First-principles data

| compound | space group | method | result |
|---|---|---|---|
| SrMn2O4 | P21/m | r2SCAN+U+rVV10 | unit cell volume (14 atoms) 178.2 Å³ |
| Ca2BiMnO6 | P21/c | r2SCAN | conventional cell volume (40 atoms) 491.6 Å³ |
| orthorhombic Fe5Mn5Si6 | Amm2, #38 | r2SCAN | volume of the conventional unit cell (Z = 2) 384.6 Å³ |
| AuBiOS | Cmme | r2SCAN | unit cell volume (16 atoms) 295.0 Å³; volume per atom 18.44 Å³ |
| rhombohedral cesium oxide | R-3m, #166 | PET-OMAD-S (machine-learned potential) | cell volume (hexagonal axes, 9 atoms) 326.6 Å³ |
| cubic CuNNb3 | Pm-3m, #221 | LDA | volume of the conventional unit cell (Z = 1) 70.78 Å³; volume per atom 14.16 Å³ |
| Sr4Bi2O | I4/mmm | r2SCAN0 | unit cell volume (14 atoms) 438.6 Å³ |
| Cu3CS4 | I-42m | HSE06 | unit-cell volume (Z = 2) 249.2 Å³ |